First-principles data

derived from AMSET without the carriers' screening of phonons (r2SCAN's bands fitted to HSE06's, with spin-orbit coupling), and from the phonons' Boltzmann equation (r2SCAN+rVV10) gives Ru2SeS3 (R-3) (temperature: 600, bands: hse06, carriers: electrons, doping: 19) a peak figure of merit with electrons at 600 K for the lattice scaled from 300 K of 0.12.